compound; space group; system; theory; remark; result
AuSc6O12; R-3, no. 148; -; r2SCAN; -; "⟨V_Bader⟩(Au) 12.2 Å^3; ⟨V_Bader⟩(Sc) 8.4 Å^3; ⟨V_Bader⟩(O) 12.7 Å^3"
Tb3CrSe6; Pnnm, no. 58; -; r2SCAN; -; "electron density-of-states effective mass 0.26 m_e; effective density of states in the conduction band at room temperature 3.4e+18 cm^-3; gap to the next-higher conduction band in the same spin channel 0.26 eV; separation between the spin-up and spin-down conduction band minima 0.25 eV; m_h* 0.51 m_e; hole DOS effective mass 0.44 m_e"
CdVO3; Pnma, no. 62; -; r2SCAN+U; -; "RMS atomic displacement (Cd, a axis, 298 K) 0.099 angstrom; root mean square displacement (RMSD) of Cd along the crystallographic b axis at 298 K 0.084 angstrom; rms thermal displacement of Cd atoms parallel to c at 298 K 0.095 angstrom; RMS atomic displacement (V, a axis, 298 K) 0.072 angstrom; root mean square displacement (RMSD) of V along the crystallographic b axis at 298 K 0.066 angstrom; rms thermal displacement of V atoms parallel to c at 298 K 0.085 angstrom"
C3H5N4NaO6; P21/c; -; r2SCAN+rVV10; -; "hole DOS effective mass 6.4 m_e; effective density of states in the valence band at room temperature 4.1e+20 cm^-3; energy offset between the first and second valence bands 0.00 eV"
TaMnFeGe; F-43m, no. 216; -; r2SCAN; -; "wavenumber ν̃ of the most intense IR line 235 1/cm; band strength A of the most intense IR absorption 4831 km/mol; IR intensity summed over all modes 5417 km/mol; highest polar longitudinal optical phonon frequency 348 1/cm"
Cs2GaH5; I4mm, no. 107; -; HSE06; -; "computed minimum direct band gap 2.74 eV; computed band-gap energy (incl. SOC) 2.74 eV"
TaFeOsAl; F-43m, no. 216; -; HSE06; -; computed band gap 1.18 eV
magnesium hexaboride (MgB6); Pm-3m, no. 221; -; r2SCAN; -; volume 9.8 Å^3/atom
Li4InAsO6; C2; As on In's site; r2SCAN with HSE06 band edges; further charges may be stable; "trap level E_t − E_v (0/2+) 3.05 eV; trap depth E_c − E_t (0/2+) 1.85 eV"
CsK2Fe3(P2O7)2Cl; P-1; -; r2SCAN+U shifted to the HSE06 gap; -; "RI (long-wavelength limit) 1.64; ε_∞ 2.70; real refractive index (589 nm) 1.66; birefringence Δn at long wavelengths 0.031; Δn at 589 nm 0.035; Abbe number V_d 55"
RbYbBr3; Pnma; -; r2SCAN+rVV10; -; "C44 9.2 GPa; C55 15.3 GPa; C66 11.9 GPa"
Ag4TeS4; I4/m; -; r2SCAN; -; C16 5.7 GPa
Cs2KBP2; C2/m, no. 12; -; r2SCAN+rVV10 shifted to the HSE06 gap; -; "RI at 589 nm (along b) 2.08; refractive index approximately perpendicular to (001) at a wavelength of 589 nm 2.44; RI at 589 nm (vibration direction 10° from a) 2.53"
LiCdBO3; P-6; at 300 K; r2SCAN; -; "κ_lat (a axis) 4.3 W/(m K); lattice thermal conductivity along the b axis 4.3 W/(m K); κ_L along c 13 W/(m K)"
SnGe7; I-42m, no. 121; -; r2SCAN+rVV10+SOC; -; ΔE_f 0.02 eV/atom
CaLaY2; R-3m, no. 166; -; r2SCAN; -; "μ_0M_s 0.035 T; P(E_F) -24 %"
V15Cr; Cmmm, no. 65; -; PET-OMat-S (machine-learned potential); -; ΔE_f -0.01 eV/atom
LiAlSnPbO6; R3, no. 146; -; SevenNet-l3i5 (machine-learned potential); -; "modulus of rigidity (Hill average) 64.56 GPa; isotropic Young's modulus in the Voigt–Reuss–Hill (VRH) scheme 161.4 GPa; C11 225.8 GPa; C12 86.07 GPa; C13 50.91 GPa; C33 163.7 GPa"
SrPd2In3; C2/m; -; r2SCAN; -; ρλ product along the least favorable axis 37.0 ×10⁻¹⁶ Ω m²
Sc2Ir5SiB2; P4/mbm; -; r2SCAN; -; "number of electrons in occupied 3d states per Sc atom 1.9; centre of gravity of the occupied Sc 3d states with respect to the Fermi energy -3.50 eV; number of electrons in occupied 5d states per Ir atom 7.9; centre of gravity of the occupied Ir 5d states with respect to the Fermi energy -4.01 eV; number of electrons in occupied 3p states per Si atom 2.9; centre of gravity of the occupied Si 3p states with respect to the Fermi energy -5.32 eV"
magnesium silicon diphosphide (MgSiP2); Pna2_1, no. 33; Si antisite on the P site, site 4a at 0.1 0.15 0.4; r2SCAN with HSE06 band edges; -; "ZPL energy for electron capture by the 0 charge state 1.36 eV; E_rel (e⁻ capture at q = 0) 0.26 eV; ⟨ħω⟩ (e⁻ capture, initial q = 0) 38 meV; lower-bound Huang-Rhys factor for capture of an electron by the defect with charge 0 6.8; classical barrier for nonradiative electron capture in the 0 charge state 1.17 eV; free-to-bound emission peak (radiative electron capture, initial q = 0) 1.10 eV"
P4/mmm TiAl(001) on P4/nmm BaHCl(001); -; -; r2SCAN+rVV10; this method failed a lab check: work of separation; work of separation (WoS) 0.884 J/m²
Ti3SeCl7; P3; at 300 K; r2SCAN+U+rVV10; -; "intragranular κ_lat along the a axis (grain size 100 nm) 3.0 W/(m K); intragranular κ_lat along the b axis (grain size 100 nm) 3.0 W/(m K); κ_L ∥ c (within one 100 nm grain) 0.71 W/(m K)"
InBN2; P-4m2, no. 115; -; PBEsol; -; "harmonic mean of the directional hole effective masses 0.294 m_e; modulus of rigidity (Hill average) 114.5 GPa; isotropic Young's modulus in the Voigt–Reuss–Hill (VRH) scheme 292.7 GPa; C11 400.0 GPa; C12 73.54 GPa"
CaAu2Sn2; P4/nmm, no. 129; -; r2SCAN; -; ρλ product along the least favorable axis 18.1 ×10⁻¹⁶ Ω m²
CrFePd4; P4/mmm, no. 123; -; r2SCAN; -; DOS at the Fermi level 0.74 per eV per atom
Mg3NF3; Pm-3m, no. 221; (210) surface, terminated by half a plane of MgF2, with Mg2NF beneath; r2SCAN; -; computed surface band gap 2.31 eV
o-hafnium dioxide; Pca2_1, no. 29; substitutional C on the Hf site; HSE06; further charges may be stable; "zero-phonon line energy E_ZPL for capture of a hole by the defect with charge -3 4.99 eV; structural relaxation energy after a defect of charge -3 captures a hole 1.56 eV; mean phonon energy of the q → q + 1 hole-capture transition with q = -3 89 meV; classical activation barrier to radiationless hole capture at a centre of charge -3 1.89 eV; peak photon energy emitted if hole capture by the -3 charge state is radiative 3.43 eV; luminescence band width at room temperature for capture of a hole by the defect with charge -3 0.91 eV"
Y2Cl2I3Br; P1, no. 1; on the lattice of Sc2Cl2I3Br; HLE16; -; computed band gap 2.95 eV
CuHgF4; I4/mcm; -; r2SCAN shifted to the HSE06 gap; -; "n_⊥c (λ = 589 nm) 1.69; refractive index at 589 nm for light polarized along c 1.73"
Te2SeO7; Pmn2_1, no. 31; -; r2SCAN+rVV10 and r2SCAN; -; "electron Fröhlich coupling constant 3.59; electron polaron binding energy E_p 204 meV; m*_pol (electron) 3.7 m_e; Fröhlich α (holes) 4.07; h⁺ polaron binding energy 233 meV; hole-polaron mass m_pol 5.4 m_e"
Pd14CuBi; Amm2, no. 38; neutral Pd vacancy (site 4 of 7), 32-atom cell; r2SCAN; -; "avg. 1NN radial relaxation around the defect (+ outward, − inward) -0.029 angstrom; maximum change in position of a host atom 0.088 angstrom"